Computed values

crystal & symmetry & system & functional & remark & result \\
\hline
SrYNiO4 & I4mm & - & r2SCAN+U & - & lightness in the CIE L*a*b* color space 38; color coordinate a* 4; CIELAB b* -8; colour coordinate C* (CIELAB) 10 \\
HfTi2Pt9 & P4/mmm & - & r2SCAN meta-GGA & - & R at λ = 450 nm 60 %; R at λ = 550 nm 62 %; R at λ = 633 nm 60 %; R at λ = 650 nm 59 % \\
Cr3Mn3B4 & Amm2 & - & r2SCAN meta-GGA & - & magnetic moment per atom 0.70 μ_B/atom \\
CaGeIrO6 & P-31c & 600 K & r2SCAN meta-GGA & - & a-axis κ_ph within one 100 nm crystallite 4.5 W/m·K; b-axis lattice thermal conductivity of a single 100 nm grain 4.5 W/m·K; intragrain lattice thermal conductivity along c for a grain size of 100 nm 1.6 W/m·K \\
CuCoTeO6 & Pc & - & r2SCAN+U & - & mean atomic volume 10.0 Å³/atom \\
Ag3TiS4 & P-43m & - & r2SCAN+rVV10 & metallic, and in good metals electrons carry most of the heat & B/G 3.48; longitudinal sound velocity v_L 3.16 km/s; transverse sound velocity 1.44 km/s; Debye velocity 1.62 km/s; T_Debye 162 K; glass limit of κ_lat 0.38 W/m·K \\
1T-ZrS2 & - & Hf-for-Zr substitution (HfZr), defect formation energy minimized over growth conditions & r2SCAN+rVV10 with HSE06 band edges & - & defect formation energy at the valence band maximum (q = +2) 0.96 eV; defect formation energy at the valence band maximum (q = 0) -0.03 eV \\
Sr3As4(010)/hexagonal MoTe2(0001) stack & - & - & r2SCAN+rVV10 with HSE06 band edges & - & valence band discontinuity ΔE_v (positive if higher in Sr3As4) 0.596 eV; conduction band discontinuity ΔE_c (positive if higher in Sr3As4) 0.518 eV \\
Pt3Mg & Pm-3m & - & r2SCAN meta-GGA & - & softest optical mode frequency at q = 0 (negative if unstable) 117.0 cm-1 \\
Ti2AlN(0001) on top of Cu2O(111) & - & - & r2SCAN+rVV10 & - & minimum distance across the interface d_min 1.96 Å; interface dipole Δ 0.43 eV \\
MnB4 & Pnnm & - & r2SCAN meta-GGA & - & rms displacement u_rms of Mn along [100] at T = 298 K 0.043 Å; Mn rms displacement from equilibrium along b, ⟨u_b²⟩^(1/2), at 298 K 0.038 Å; u_rms of Mn along c at 298 K 0.047 Å; rms displacement u_rms of B along [100] at T = 298 K 0.062 Å; B rms displacement from equilibrium along b, ⟨u_b²⟩^(1/2), at 298 K 0.055 Å; u_rms of B along c at 298 K 0.059 Å \\
Sn2Te & C2/m & - & DFT (PBEsol) & - & density of states within about 0.4 eV of the Fermi energy 0.371 states/eV per atom \\